Computed values

crystal; space group; lab value; functional; remark; result
B2S3; Cc; "B2S3 (amorphous, vitreous): density 1.55 g/cm³; B2S3 (phase not stated): cohesive energy 4.4 eV per atom (heats of formation)"; r2SCAN meta-GGA; -; "distance to the convex hull 80 meV per atom; cohesive energy (E_coh) 4.67 eV per atom; D_calc 2.75 g/cm3"
tetragonal ZrOS; P4/nmm; ZrOS (cubic, P213): density 4.87 g/cm³; r2SCAN meta-GGA; -; "distance to the convex hull 29 meV per atom; cohesive energy (E_coh) 6.60 eV per atom; D_calc 5.60 g/cm3"
BaRhF5; C2/c; -; r2SCAN meta-GGA; -; "distance to the convex hull 118 meV per atom; cohesive energy (E_coh) 4.49 eV per atom; D_calc 4.39 g/cm3"
LiLa3SiS7; P63; density 4.218 g/cm³ (hexagonal, calculated from lattice parameters); r2SCAN meta-GGA; -; "distance to the convex hull 0.0 meV per atom; cohesive energy (E_coh) 5.26 eV per atom; D_calc 4.15 g/cm3"
Sr2PuNbO6; C2/m; -; r2SCAN meta-GGA; -; "distance to the convex hull 13 meV per atom; cohesive energy (E_coh) 6.26 eV per atom; D_calc 6.88 g/cm3; formation energy E_f calculated with spin–orbit coupling (SOC) -3.226 eV per atom"
Rb2Sr2WO6; C2/m; -; r2SCAN meta-GGA; -; "distance to the convex hull 63 meV per atom; cohesive energy (E_coh) 5.26 eV per atom; D_calc 5.07 g/cm3; formation energy E_f calculated with spin–orbit coupling (SOC) -2.519 eV per atom"
C10H10N4; P-1; -; r²SCAN+rVV10; -; "distance to the convex hull 209 meV per atom; cohesive energy (E_coh) 4.98 eV per atom; D_calc 1.45 g/cm3"
Cs3In2F9; P-3m1; -; r2SCAN meta-GGA; -; "distance to the convex hull 48 meV per atom; cohesive energy (E_coh) 3.97 eV per atom; D_calc 4.80 g/cm3"
NaTlGa2Te4; I422; -; r²SCAN+rVV10; -; "distance to the convex hull 0.0 meV per atom; cohesive energy (E_coh) 3.02 eV per atom; D_calc 6.18 g/cm3; formation energy E_f calculated with spin–orbit coupling (SOC) -0.554 eV per atom"
Sr3Ca4Sn4; Immm; -; r2SCAN meta-GGA; -; "distance to the convex hull 64 meV per atom; cohesive energy (E_coh) 3.17 eV per atom; D_calc 3.91 g/cm3; formation energy E_f calculated with spin–orbit coupling (SOC) -0.735 eV per atom"
FrCl; Fm-3m; -; r²SCAN+rVV10; -; "distance to the convex hull 48 meV per atom; D_calc 4.86 g/cm3; formation energy E_f calculated with spin–orbit coupling (SOC) -2.220 eV per atom"
MgPdTeO6; P-31c; -; r2SCAN meta-GGA; -; "distance to the convex hull 0.0 meV per atom; cohesive energy (E_coh) 4.14 eV per atom; D_calc 5.83 g/cm3; formation energy E_f calculated with spin–orbit coupling (SOC) -1.339 eV per atom"
Gd3AcV4O16; C222; -; r2SCAN meta-GGA; -; "distance to the convex hull 15 meV per atom; cohesive energy (E_coh) 6.57 eV per atom; D_calc 5.57 g/cm3; formation energy E_f calculated with spin–orbit coupling (SOC) -3.245 eV per atom"
Rb2TlBi; P21/m; -; r²SCAN+rVV10; -; "distance to the convex hull 0.0 meV per atom; cohesive energy (E_coh) 2.03 eV per atom; D_calc 5.42 g/cm3; formation energy E_f calculated with spin–orbit coupling (SOC) -0.417 eV per atom"
RbZnVF6; Imma; -; r²SCAN+U; -; "distance to the convex hull 16 meV per atom; D_calc 3.78 g/cm3"
Al2S2IBr; Cm; -; r²SCAN+rVV10; -; "distance to the convex hull 35 meV per atom; cohesive energy (E_coh) 3.88 eV per atom; D_calc 3.19 g/cm3; formation energy E_f calculated with spin–orbit coupling (SOC) -1.111 eV per atom"
C8H20N2O4; P-1; -; r²SCAN+rVV10; -; "distance to the convex hull 68 meV per atom; cohesive energy (E_coh) 4.26 eV per atom; D_calc 1.28 g/cm3"
Zn(BF4)2; C2/c; -; r²SCAN+rVV10; -; "distance to the convex hull 40 meV per atom; cohesive energy (E_coh) 4.85 eV per atom; D_calc 3.16 g/cm3"
clinopyroxene LiGe2VO6; -; -; r²SCAN+U; -; "distance to the convex hull 0.0 meV per atom; D_calc 4.49 g/cm3"
C14H20N2O; P-1; -; r²SCAN+rVV10; -; "distance to the convex hull 148 meV per atom; cohesive energy (E_coh) 4.64 eV per atom; D_calc 1.37 g/cm3"
CsCaDyBr6; P-31c; -; r²SCAN+rVV10; 4f levels left out; "distance to the convex hull 31 meV per atom; D_calc 3.74 g/cm3"
In5GaCl8; F-43m; -; r²SCAN+rVV10; -; "distance to the convex hull 71 meV per atom; cohesive energy (E_coh) 2.99 eV per atom; D_calc 3.24 g/cm3"
Rb2Np2ZrS6; C2/m; -; r²SCAN+rVV10; -; "distance to the convex hull 19 meV per atom; cohesive energy (E_coh) 5.17 eV per atom; D_calc 4.83 g/cm3; formation energy E_f calculated with spin–orbit coupling (SOC) -1.866 eV per atom"
Na2CuHgF6; P21/c; -; r2SCAN meta-GGA; -; "distance to the convex hull 26 meV per atom; cohesive energy (E_coh) 3.40 eV per atom; D_calc 5.23 g/cm3; formation energy E_f calculated with spin–orbit coupling (SOC) -2.213 eV per atom"
NaMgRhF6; P-31c; -; r2SCAN meta-GGA; -; "distance to the convex hull 8 meV per atom; cohesive energy (E_coh) 4.27 eV per atom; D_calc 3.84 g/cm3"
InSnF7; P21/c; -; r2SCAN meta-GGA; -; "distance to the convex hull 0.0 meV per atom; cohesive energy (E_coh) 4.05 eV per atom; D_calc 5.07 g/cm3; formation energy E_f calculated with spin–orbit coupling (SOC) -2.733 eV per atom"
Cu2ZnGeTe2S2; C2; -; r2SCAN meta-GGA; -; "distance to the convex hull 58 meV per atom; cohesive energy (E_coh) 3.31 eV per atom; D_calc 5.39 g/cm3; formation energy E_f calculated with spin–orbit coupling (SOC) -0.356 eV per atom"
LiCeOTe; P4/nmm; -; r2SCAN meta-GGA; -; "distance to the convex hull 10 meV per atom; cohesive energy (E_coh) 5.11 eV per atom; D_calc 5.70 g/cm3; formation energy E_f calculated with spin–orbit coupling (SOC) -2.440 eV per atom"
C18H19NO2; P-1; -; r²SCAN+rVV10; -; "distance to the convex hull 152 meV per atom; cohesive energy (E_coh) 4.98 eV per atom; D_calc 1.30 g/cm3"
Rb6Au2OBr2; C2/m; -; r²SCAN+rVV10; -; "distance to the convex hull 83 meV per atom; cohesive energy (E_coh) 2.73 eV per atom; D_calc 4.14 g/cm3; formation energy E_f calculated with spin–orbit coupling (SOC) -1.025 eV per atom"
Li2ZnSiTe4; I-4; -; r²SCAN+rVV10; -; "distance to the convex hull 3 meV per atom; cohesive energy (E_coh) 3.08 eV per atom; D_calc 4.45 g/cm3; formation energy E_f calculated with spin–orbit coupling (SOC) -0.604 eV per atom"
CsRb2CdCl5; I4/mcm; -; r²SCAN+rVV10; -; "distance to the convex hull 28 meV per atom; cohesive energy (E_coh) 3.18 eV per atom; D_calc 3.46 g/cm3"